double perovskite Ba2NiMoO6 (space group Fm-3m), gap: HSE06, wavelength: 250, period: 100, width: 30, height: 150 / Meep, on r2SCAN+U with the gap of HSE06 / wire grid's extinction ratio at 250 nm: 43.7 dB / wire grid's transmittance at 250 nm: 34 %